Computed values

1. Ag2 Cd1 Sn1 Te4 [I4̄, No. 82]: r2SCAN+rVV10 volume of the unit cell 534.2 Å³, number of formula units Z 2, volume per atom 33.39 Å³
2. Ca2 La1 N2 Na5 [P3m1, No. 156]: vdW-DF-cx cell volume V 289.9 Å³, number of atoms in the cell 10, volume per atom 28.99 Å³
3. Bi1 Pb1 Zn2 [Pm, No. 6]: MACE-MPA-0 (machine-learned potential) (remark: doubtful) unit cell volume 96.53 Å³, number of atoms in the cell 4
4. Co3Pd5 [Pmm2]: EAM (force field) unit-cell volume 109.0 Å³, number of atoms in the cell 8, volume per atom 13.62 Å³
5. ordered ZnSe₀.₅S₀.₅ [P3m1, No. 156]: r2SCAN unit-cell volume (4 atoms) 84.60 Å³, volume per atom 21.15 Å³
6. Br2 I4 Rb2 Sn1 [Imm2, No. 44]: PBE conventional cell volume 788.6 Å³, number of atoms in the cell 18
7. La1 O8 Ta2 Y1 [P2, No. 3]: PBEsol volume of the conventional unit cell (Z = 1) 153.9 Å³
8. Cr2 O13 V4 [P2₁/c, No. 14]: r2SCAN+U cell volume V (Z = 4) 1095 Å³, volume per atom 14.41 Å³
9. Ba1 O8 S2 Sr1 [R3̄, No. 148]: HISS+SOC volume of the unit cell (hexagonal axes) 526.7 Å³, number of formula units Z 3
10. O8 Se2 Sr1 Tl2 [R3̄m, No. 166]: SevenNet-0 (machine-learned potential) unit cell volume (hexagonal axes, Z = 3) 707.1 Å³
11. Hf1 Si1 Te4 [Cmc2₁, No. 36]: r2SCAN+rVV10 cell volume V 696.2 Å³, number of atoms in the cell 24, volume per atom 29.01 Å³
12. BaSrZn2Sn2 [P-3m1]: PET-OMAD-S (machine-learned potential) unit cell volume 172.0 Å³, number of formula units Z 1, volume per atom 28.67 Å³
13. Ag1 P1 S3 [C2/m, No. 12]: r2SCAN+D4 unit cell volume (20 atoms) 423.6 Å³
14. Heusler Co₂MnGa: r2SCAN volume of the conventional unit cell (16 atoms) 183.2 Å³
15. Ir2 Mg1 Ta1 [Fm3̄m, No. 225]: LAK cell volume V (Z = 4) 253.3 Å³
16. Cu1 Na1 Ni2 O6 [C2/m, No. 12]: r2SCAN volume of the conventional unit cell 252.6 Å³, number of atoms in the cell 20